Computed values

formula, case, functional, μ_amb [cm²/(V s)]
zinc telluride, carriers: both, "PBEsol, with HSE06's band energies", 250.7